DFT results

r2SCAN+U+rVV10 predicts that Rb2MnCl5 (P4/nmm) has a unit cell volume of 467.5 Å³ and a number of atoms in the cell of 16.
DFT (PBE) predicts that orthorhombic BaNi4Sr (Pnma, no. 62) has a unit cell volume of 427.4 Å³ and a number of formula units Z of 4.
vdW-DF-cx gives MgRh5 (R32) a unit cell volume (hexagonal axes, Z = 3) of 250.1 Å³.
PBE0 predicts that orthorhombic F24K4RuSb3 (Pmmm, no. 47) has a unit cell volume (32 atoms) of 556.2 Å³.
rigid-ion Morse (force field) predicts that tetragonal Ca2O4Ti (P4_122, no. 91) has a cell volume V of 386.3 Å³ and a number of atoms in the cell of 28.
hybrid DFT (HSE06) gives Mg6SeS5 (P-62m) a volume of the unit cell of 217.0 Å³, a number of atoms in the cell of 12 and a volume per atom of 18.08 Å³.
r2SCAN+rVV10 gives orthorhombic Hg5STe4 (Imm2, no. 44) a volume of the unit cell of 653.6 Å³ and a number of atoms in the cell of 20.
r2SCAN+U predicts that monoclinic CoO6Se2Zn (P2_1, no. 4) has a unit-cell volume (Z = 2) of 297.2 Å³.
DFT-LDA gives Zr2CS (R3m) a unit-cell volume (hexagonal axes) of 177.5 Å³, a number of atoms in the cell of 12 and a volume per atom of 14.79 Å³.
DFT (r2SCAN) predicts that monoclinic Hg4S2SeTe (Cm, no. 8) has a unit cell volume of 424.1 Å³ and a number of formula units Z of 2.
hybrid DFT (HSE06) predicts that hexagonal Hf5Sc (P-62m, no. 189) has a volume of the unit cell of 137.7 Å³ and a number of atoms in the cell of 6.
GFN1-xTB (tight binding) predicts that trigonal S4Se4TaW3 (P3m1, no. 156) has a unit cell volume (12 atoms) of 213.2 Å³.